Task: estimate the PBEsol result for Zn4GeSe5 (I4, tetragonal) (remark: doubtful).
Answer: ε_s 44.4

Task: estimate the r²SCAN result for Ta6S (P-1, triclinic) (temperature: 600 K) (remark: metallic, and in good metals electrons carry most of the heat; the lattice part leaves out scattering by electrons, so may be too high).
Answer: a-axis κ_ph within one 100 nm crystallite 2.8 W/m-K, κ_L ∥ b (within one 100 nm grain) 2.4 W/m-K and lattice thermal conductivity κ_L of an individual 100 nm crystallite along the c axis 2.2 W/m-K